Calculated properties

At the r²SCAN+rVV10 with HSE06 band edges level, a Ti(10$\bar{1}$0) contact on NaBr(100) (remark: this method failed a lab check: a barrier's change between two metals on one substrate) shows an electron barrier of 0.952 eV and a hole barrier of 4.39 eV.

At the r²SCAN with HSE06 band edges level, a PtSi contact to Si(001), with In segregation (remark: this method failed its lab check) shows an electron barrier of 0.78 eV and a hole barrier of 0.34 eV.

At the r²SCAN with hybrid band edges level, the HfO$_2$/GaSb interface (remark: a learned potential made the glass; this method failed its lab check) shows an electron barrier of 2.408 eV and a hole barrier of 3.308 eV.

At the r²SCAN+rVV10 with HSE06 band edges level, Ir(111)/InTaO$_4$($\bar{1}$11) shows an electron barrier of 2.53 eV.

According to r²SCAN with HSE06 band edges, a RhGe contact to GaAs(001) (remark: this method failed a lab check: a barrier's change between two contacts on one III–V crystal; this method failed a lab check: a barrier's change between two nitrides or other such compounds on Si or Ge) has an electron barrier of 0.73 eV and a hole barrier of 0.50 eV.

At the r²SCAN+rVV10 with HSE06 band edges level, In(101)/SrHfO$_3$(001) shows an electron barrier of 1.86 eV.

At the r²SCAN+rVV10 with HSE06 band edges level, a Mg(0001) contact on NaYS$_2$(0001), fit 4 (remark: this method failed a lab check: a barrier's change between two metals on one substrate) shows an electron barrier of 1.02 eV and a hole barrier of 2.16 eV.

At the r²SCAN with HSE06 band edges level, a Ta contact to H-terminated diamond(001) (remark: this method failed its lab check) shows an electron barrier of 4.64 eV and a hole barrier of 0.65 eV.

At the r²SCAN with HSE06 band edges level, a Gd$_3$Si$_5$ contact to InP(001) (remark: this method failed a lab check: a barrier's change between two contacts on one III–V crystal; this method failed a lab check: a barrier's change between two nitrides or other such compounds on Si or Ge; 4f levels left out) shows an electron barrier of 0.211 eV and a hole barrier of 1.13 eV.

At the r²SCAN+rVV10 with HSE06 band edges level, a ZrMo$_2$(100) contact on MgSb$_2$O$_6$(001), fit 2 (remark: this method failed a lab check: a barrier's change between two metals on one substrate) shows an electron barrier of 0.114 eV and a hole barrier of 3.16 eV.

According to r²SCAN+rVV10 with HSE06 band edges, I4/m Ta4N5(100) on Cmc21 Ag2GeS3(100) (remark: this method failed a lab check: a barrier's change between two metals on one substrate) has an electron barrier of 0.10 eV and a hole barrier of 1.52 eV.

At the r²SCAN+rVV10 with HSE06 band edges level, a LaS(100) contact on hexagonal CuAlO$_2$(10$\bar{1}$0) (remark: this method failed a lab check: a barrier's change between two metals on one substrate) shows an electron barrier of 0.858 eV and a hole barrier of 2.64 eV.

At the r²SCAN+rVV10 with HSE06 band edges level, Cu(001)/LaInO$_3$(001) shows an electron barrier of 1.50 eV.

At the r²SCAN+rVV10 with HSE06 band edges level, a NbSb$_2$(20$\bar{1}$) contact on Gd$_2$O$_3$(110) (remark: this method failed a lab check: a barrier's change between two metals on one substrate; 4f levels left out) shows an electron barrier of 2.31 eV and a hole barrier of 3.08 eV.

At the r²SCAN+rVV10 with HSE06 band edges level, I4/mmm TiH2(101) on I4/mmm Ca4Bi2O(001) (remark: this method failed a lab check: a barrier's change between two metals on one substrate) shows an electron barrier of 0.54 eV and a hole barrier of 0.38 eV.

At the r²SCAN+rVV10 with HSE06 band edges level, a Pt(100) contact on cubic BN(110) (remark: this method failed a lab check: a barrier's change between two metals on one substrate) shows an electron barrier of 3.28 eV and a hole barrier of 2.51 eV.